First-principles data

r²SCAN+rVV10 run on K₃Tl₂AgI₆ (C2/m, monoclinic) finished: mean Bader basin volume (K) = 22.9 Å³, mean Bader basin volume (Tl) = 33.4 Å³, mean Bader basin volume (Ag) = 22.9 Å³, mean Bader basin volume (I) = 53.3 Å³
MACE-MPA-0 (machine-learned potential) run on La₄Ge₂SSe (P2/m, monoclinic) finished: volume = 29.3 Å³/atom